First-principles data

- TiAgSn (space group F-43m): PBEsol (remark: not the ground state) formation enthalpy 0.04 eV per atom
- VB₄O₇ (space group Cmcm): r²SCAN+U effective mass of electrons along the crystallographic a axis 7.8 mₑ, electron effective mass m_e* along the b direction 8.9 mₑ
- Ho/InAlP₂(001) interface: r2SCAN interface energy per unit area -2.97 J m-2
- CaZr(SO₄)₃ (space group R3c), V_{Ca}, in the growth that favours it most: r²SCAN with HSE06 band edges midgap formation energy 1.90 eV